Q: What does DFT-r2SCAN give for CaTaGe3 in P63/mmc?
A: The interband part of Im ε(ω) at a photon energy of 0.5 eV is 20, the interband part of Im ε(ω) at a photon energy of 0.75 eV is 29, the interband part of Im ε(ω) at a photon energy of 1 eV is 30, the interband part of Im ε(ω) at a photon energy of 1.25 eV is 20, the interband part of Im ε(ω) at a photon energy of 1.5 eV is 23 and the interband part of Im ε(ω) at a photon energy of 2 eV is 21.

Task: estimate the r2SCAN+rVV10 result for KAuAmSe3 in Cmcm.
Answer: largest sphere-integrated spin magnetisation 5.81 Bohr magnetons and energy change from the most favourable altermagnetic order to the most favourable competing order -89 meV per magnetic atom

Task: estimate the DFT-r2SCAN result for Ti6NiC4 in Cmcm.
Answer: electric field gradient (EFG) V_zz at nickel nuclei -7.07 ×10²¹ V/m², asymmetry parameter η of the Ni EFG tensor 0.06, abs(C_Q) for Ni 27.7 MHz and frequency of the uppermost Ni NQR line 13.9 MHz

Task: estimate the DFT-r2SCAN result for the Gd2Ti2O7 pyrochlore (111) surface.
Answer: surface energy 1.2 J/m^2

Q: What does DFT-r2SCAN give for Y2Rh5ZnB2 in P4/mbm?
A: The plasma energy ħω_p is 3.79 eV, the root mean square (RMS) electron velocity on the Fermi surface is 4.44 ×10⁵ m/s, the electrical resistivity times electron MFP is 16.1 ×10⁻¹⁶ Ω m², the ω_p,min is 3.19 eV, the ħω_p (max) is 4.77 eV and the figure of merit ρλ along the optimal transport axis is 10.1 ×10⁻¹⁶ Ω m².

Q: What does PBEsol+D3(BJ) give for a neutral vacancy on the Rb sublattice (V_Rb) in RbK3Au2Sb2 in Pm (simulation box of 32 atoms) (remark: doubtful)?
A: The net spin magnetization integrated over the cell is 0.175 Bohr magnetons and the max. atomic spin moment m_s is 0.029 Bohr magnetons.

Q: What does DFT-r2SCAN give for Nb5Ge2As in I4/mcm?
A: The unscreened Drude ħω_p is 4.58 eV, the lowest of the three principal unscreened plasma energies is 4.52 eV, the ħω of the lowest plasmon is 20.27 eV, the total solar absorptance of an opaque surface is 41 %, the visible transmittance T_vis at a film thickness of 10 nm is 26 % and the hyperbolic spectral bandwidth Δ(ħω) is 0.00 eV.

Task: estimate the rVV10 result for AgZnCl3 in Cmc21 (remark: without LO-TO splitting).
Answer: ω_max(Γ) 300 cm-1

Q: What does r2SCAN+U+rVV10 give for V3SeBr7 in Cm?
A: The in-plane hole effective mass m*_h,∥ is 6.9 m0, the DOS effective mass m*_DOS (holes) is 3.6 m0, the 300 K effective density of valence-band states N_V is 1.7e+20 cm^-3, the VB1–VB2 splitting in the spin channel of the VBM is 0.03 eV and the energy distance to the opposite-spin VBM is 0.48 eV.

Task: estimate the r2SCAN+rVV10 result for Nb2OTe4Cl10 in P-1.
Answer: hole effective mass at 5° from the c axis 1.4 m0, hole mass along an axis tilted 18° from [1−10] 4.0 m0 and hole mass along an axis tilted 13° from [110] 12 m0

Q: What does DFT-HSE06 give for the Mg2WO5 (010) surface in Cmcm (outermost layer 2 O, subsurface 2 Mg, from the bulk band edges)?
A: The surface EA is 4.3 eV.

Q: What does DFT-r2SCAN give for Ca3MoO5 in P-1?
A: The magnetic moment per atom is 0.0 Bohr magnetons per atom.

Q: What does DFT-r2SCAN give for BaSiP2O8 in C2/m (-1% axial strain in the [010] direction)?
A: The lowest q = 0 optical phonon frequency ν_opt (minus sign if imaginary) is 88.45 cm-1, the average ε_∞ is 2.720 and the static refractive index n(0) averaged over directions is 1.649.

Q: What does DFT-r2SCAN give for LaAuZn2Si in Imm2 (-2.4% axial strain in the [100] direction)?
A: The lattice parameter a is 4.163 angstrom, the lattice parameter b is 4.292 angstrom, the cell length c is 10.72 angstrom, the density is 8.574 g/cm^3, the mean NN distance is 2.637 angstrom and the shortest Au–X distance (X in the first shell) is 2.544 angstrom.

Q: What does r2SCAN+rVV10 give for C18H10Br2N2O2S in C2/c?
A: The electric field gradient (EFG) V_zz at bromine nuclei is 74.3 ×10²¹ V/m², the asymmetry parameter η of the Br EFG tensor is 0.10, the abs(C_Q) for Br is 555 MHz and the frequency of the uppermost Br NQR line is 278 MHz.

Q: What does DFT-r2SCAN give for Sc3MgN in C2/m?
A: The electric field gradient (EFG) V_zz at magnesium nuclei is 0.57 ×10²¹ V/m², the asymmetry parameter η of the Mg EFG tensor is 0.15, the abs(C_Q) for Mg is 2.77 MHz, the frequency of the uppermost Mg NQR line is 0.826 MHz, the electric field gradient (EFG) V_zz at nitrogen nuclei is -0.69 ×10²¹ V/m² and the asymmetry parameter η of the N EFG tensor is 0.13.

Task: estimate the DFT-r2SCAN result for RbGeIO6 in P312.
Answer: stiffness coefficient c11 188 GPa, stiffness coefficient c12 82.2 GPa, stiffness coefficient c13 19.3 GPa, stiffness coefficient c33 60.2 GPa, stiffness coefficient c44 15.7 GPa and stiffness coefficient c15 -6.5 GPa

Q: What does DFT-r2SCAN give for YMg3Ni in P21/m?
A: The interband part of Im ε(ω) at a photon energy of 0.5 eV is 103, the interband part of Im ε(ω) at a photon energy of 0.75 eV is 64, the interband part of Im ε(ω) at a photon energy of 1 eV is 49, the interband part of Im ε(ω) at a photon energy of 1.25 eV is 33, the interband part of Im ε(ω) at a photon energy of 1.5 eV is 26 and the interband part of Im ε(ω) at a photon energy of 2 eV is 19.

Q: What does r2SCAN+U give for Sr2V3O8 in C2/m?
A: The formation enthalpy is -2.8 eV/atom.

Q: What does DFT-r2SCAN give for CaAu6Al4 in P-6m2?
A: The interband part of Im ε(ω) at a photon energy of 3 eV is 9.9 and the interband part of Im ε(ω) at a photon energy of 5 eV is 4.7.

Q: What does r2SCAN+U give for Gd2V2O7 in Fd-3m?
A: The average atomic basin volume of gadolinium from Bader analysis is 13.8 Å^3, the average atomic basin volume of vanadium from Bader analysis is 7.0 Å^3 and the average atomic basin volume of oxygen from Bader analysis is 12.4 Å^3.

Q: What does r2SCAN+rVV10 give for Rb2TlAlAs2 in Ibam?
A: The theoretical bandgap is 0.6 eV.

Task: estimate the r2SCAN+U result for Na2NpGeO6 in P42/m.
Answer: magnetic moment per atom 0.1 Bohr magnetons per atom

Task: estimate the DFT-r2SCAN result for TiV2Rh in F-43m.
Answer: stiffness coefficient c11 297 GPa, stiffness coefficient c12 98.0 GPa and stiffness coefficient c44 64.7 GPa